Computed values

crystal, symmetry, theory, shear modulus [GPa], Young's modulus [GPa]
NaSi3BO8, "P-1, No. 2", r²SCAN+rVV10, 51, 126